Task: estimate the r2SCAN result for ordered SrMgSi0.5Ge0.5 in Pmc21, #26.
Answer: highest Gamma-point phonon wavenumber of the calculated cell 270.2 cm-1 and mixing enthalpy with respect to Pnma SrMgSi and Pnma SrMgGe 0.027 meV/atom

Task: estimate the r2SCAN result for scheelite-type calcium tungsten oxide (under uniaxial strain of +2% in the [001] direction, other dimensions fixed).
Answer: lowest q = 0 optical phonon frequency ν_opt (minus sign if imaginary) 81.95 cm-1, ε∞ (isotropic average) 3.550, direction-averaged n(0) 1.884 and optical anisotropy Δn (ne − no) 0.012
In the lab, unstrained CaWO4 (I41/a) shows an electronic permittivity of 3.4 (in the basal plane) and a refractive index of 1.92 (at 430 nm). In the lab, unstrained CaWO4 (scheelite, I41/a) shows a size of the birefringence of 0.016 (single crystal, at 589 nm).